[PBE+D3(BJ)] HfSSe [P2/m], sheet, 1 layer: cleavage energy = 0.4 J/m^2
[r2SCAN+D3(BJ)] PtPdTe2S2 [Pm], +0.8% equibiaxial strain in (001): average volume per atom = 21 A^3/atom
[r2SCAN+rVV10] RbCrI2F2 [P4/mmm]: average volume per atom = 25 A^3/atom
[GGA-PBEsol] GaAlN2 [P3m1]: lowest zone-center optical phonon frequency (negative if imaginary) = 181.3 cm⁻¹, mean κ_lat (T = 300 K) = 172.7 W/(m K), phonon thermal conductivity κ_ph in the plane normal to c at room temperature = 197.6 W/(m K), c-axis component of the lattice thermal conductivity tensor at room temperature = 122.8 W/(m K), κ_l,avg (300 K, no isotope scattering) = 185.4 W/(m K)
[GGA-PBE] Se [C2/m]: average Fermi velocity = 5.890 10⁵ m/s
[r²SCAN] Ti(SO3)(SO4) [R3]: D_calc = 2.61 g/cc, cohesive energy E_c = 4.92 eV/atom
[r²SCAN] Y2Tl [P63/mmc]: D_calc = 7.47 g/cc, energy relative to competing phases = 29 meV per atom, cohesive energy E_c = 3.84 eV/atom, D(E_F) = 0.80 per eV per atom
[GGA-PBEsol] Ta3Ni [Pm-3m]: lowest zone-center optical phonon frequency (negative if imaginary) = 109.2 cm⁻¹